Computed values

Crystal	Space group	Method	Result
Ca2MgIn3Zn6	I4mm, tetragonal	DFT (PBEsol)	unit-cell volume (24 atoms) 489.0 Å³
PtSb2	Fm-3m, cubic	DFT (PBEsol)	unit cell volume 281.1 Å³; number of atoms in the cell 12
MgZrAu4	Cmmm	r2SCAN meta-GGA	cell volume V (12 atoms) 217.4 Å³; volume per atom 18.12 Å³
Heusler Co2MnSi	Fm-3m, cubic	DFT (PBE)	cell volume V (Z = 4) 178.6 Å³